DFT results

At the LDA level, rubidium potassium zinc oxide (RbKZnO2) (I4mm) shows a lowest optical phonon frequency at Γ (imaginary shown as negative) of 68.92 cm^-1.